DFT-PBEsol predicts that GaPtNb6 [Pm-3] has a conventional cell volume (8 atoms) of 134.8 Å³.
DFT-r2SCAN gives TbAuAs2 [Cmce] a conventional cell volume (32 atoms) of 656.6 Å³ and a volume per atom of 20.52 Å³.
PET-OMat-S (machine-learned potential) predicts that CaCu5-type Ni5Y has a conventional cell volume of 80.88 Å³, a number of formula units Z of 1 and a volume per atom of 13.48 Å³.
DFT-r2SCAN gives Cr8BC3 [P422] a conventional cell volume of 107.1 Å³, a number of atoms in the cell of 12 and a volume per atom of 8.922 Å³.
PET-OMAD-S (machine-learned potential) gives Sn8AuSb [C222] a conventional cell volume (20 atoms) of 531.7 Å³ and a volume per atom of 26.58 Å³.
DFT (LDA) predicts that Ti3S2Se4 [P3m1] has a conventional cell volume of 171.2 Å³ and a number of formula units Z of 1.
PET-OMat-S (machine-learned potential) predicts that Sn3GaMg4Ba2 [P-4m2] has a conventional cell volume (Z = 1) of 290.7 Å³.
HSE06+D3 gives Nb2Sr2O7 [Cmc21] a conventional cell volume of 589.6 Å³ and a number of formula units Z of 4.
PBE+D3(BJ) gives Bi3SbTe6 [Pm] a conventional cell volume (Z = 1) of 331.7 Å³ and a volume per atom of 33.17 Å³.
PET-OMAD-S (machine-learned potential) predicts that AlCuIrNb [P42/mmc] has a conventional cell volume of 115.8 Å³ and a number of formula units Z of 2.
DFT-r2SCAN gives NbPaSrO6 [P-31c] a conventional cell volume of 282.2 Å³ and a number of formula units Z of 2.
DFT-HSE06 gives Zn2SiO4 [I-42d] a conventional cell volume (Z = 4) of 319.8 Å³.